| crystal | symmetry | method | remark | result |
|---|---|---|---|---|
| IrTeSe₂ | No. 1 | r²SCAN | - | C44 32.0 GPa; C55 18.1 GPa; C66 22.8 GPa; C14 -1.2 GPa; C15 -0.5 GPa; C16 13.2 GPa |
| Cd₃Se₂S | No. 9 | r2SCAN+rVV10 | - | C46 -6.9 GPa |
| Bi₄MgO₈ | No. 1 | r²SCAN | - | C44 53.1 GPa; C55 20.8 GPa; C66 40.4 GPa; C14 -22.5 GPa; C15 -14.8 GPa; C16 3.5 GPa |
| Be2(BO3)(OH)·H2O | P1 | r2SCAN+rVV10 | - | C11 296 GPa; C12 76.6 GPa; C13 35.7 GPa; C22 272 GPa; C23 27.0 GPa; C33 70.9 GPa |
| C₆H₁₂O₁₄P₂Zn | No. 2 | r2SCAN+rVV10 | - | C44 13.0 GPa; C55 28.9 GPa; C66 20.4 GPa; C14 -1.5 GPa; C15 -10.7 GPa; C16 0.0 GPa |
| Ta₄SiC₂ | No. 63 | r²SCAN | - | C11 416 GPa; C12 195 GPa; C13 183 GPa; C22 354 GPa; C23 222 GPa; C33 420 GPa |
| P₂Te | No. 12 | r2SCAN+rVV10 | - | C11 48.3 GPa; C12 6.9 GPa; C13 11.7 GPa; C22 172 GPa; C23 20.5 GPa; C33 33.9 GPa |
| C₆H₄ClOTl | No. 82 | r2SCAN+rVV10 | - | C16 -1.3 GPa |
| TlV₃O₈ | No. 11 | r²SCAN | - | C11 90.1 GPa; C12 33.3 GPa; C13 11.8 GPa; C22 72.1 GPa; C23 7.3 GPa; C33 56.0 GPa |
| Cr₂Pd₄Au₃ | No. 12 | r²SCAN | - | C11 227 GPa; C12 137 GPa; C13 108 GPa; C22 198 GPa; C23 133 GPa; C33 227 GPa |
| RhPd₂Cu₉ | No. 123 | r²SCAN | - | C11 207 GPa; C12 161 GPa; C13 157 GPa; C33 210 GPa; C44 78.9 GPa; C66 84.4 GPa |
| Ca7Mg | I4/mmm | r²SCAN | - | C11 23.9 GPa; C12 16.5 GPa; C13 16.6 GPa; C33 24.1 GPa; C44 18.5 GPa; C66 18.2 GPa |
| γ-CoV2O6 | P-1 | r2SCAN+U | - | C44 61.3 GPa; C55 61.7 GPa; C66 47.6 GPa; C14 3.9 GPa; C15 -3.2 GPa; C16 -7.4 GPa |
| CeCuOS | P4/nmm | r²SCAN | - | C11 170 GPa; C12 49.8 GPa; C13 61.2 GPa; C33 116 GPa; C44 37.0 GPa; C66 47.1 GPa |
| C28H34CuN4O6 | P-1 | r2SCAN+rVV10 | - | C45 0.5 GPa; C46 0.2 GPa; C56 2.2 GPa |
| Cs₂CeS₃ | No. 63 | r2SCAN+rVV10 | - | C44 11.7 GPa; C55 1.9 GPa; C66 3.2 GPa |
| La₂ScPd₂ | No. 127 | r²SCAN | elastically unstable | C11 65.2 GPa; C12 78.6 GPa; C13 58.7 GPa; C33 90.2 GPa; C44 19.9 GPa; C66 12.1 GPa |
| C₁₀H₉BrCuNS | No. 2 | r2SCAN+rVV10 | - | C11 18.6 GPa; C12 4.8 GPa; C13 5.7 GPa; C22 25.1 GPa; C23 13.5 GPa; C33 22.5 GPa |
| Zr₃Ir₂CuZnAl₂ | No. 38 | r²SCAN | - | C11 176 GPa; C12 144 GPa; C13 146 GPa; C22 245 GPa; C23 91.3 GPa; C33 246 GPa |
| Ca2Sb2O7 | Imma | r²SCAN | - | C11 316 GPa; C12 105 GPa; C13 77.2 GPa; C22 271 GPa; C23 96.4 GPa; C33 263 GPa |
| TiV₅C₆ | No. 12 | r²SCAN | - | C11 600 GPa; C12 159 GPa; C13 174 GPa; C22 600 GPa; C23 176 GPa; C33 585 GPa |
| LaBiO4 | C2/c | r²SCAN | - | C44 55.0 GPa; C55 59.8 GPa; C66 48.8 GPa; C15 7.0 GPa; C25 -1.9 GPa; C35 -22.8 GPa |
| BiAs₂S₄ | No. 1 | r2SCAN+rVV10 | - | C11 47.9 GPa; C12 18.1 GPa; C13 19.4 GPa; C22 34.7 GPa; C23 17.0 GPa; C33 41.3 GPa |
| NbVRhPt | No. 47 | r²SCAN | - | C44 135 GPa; C55 169 GPa; C66 132 GPa |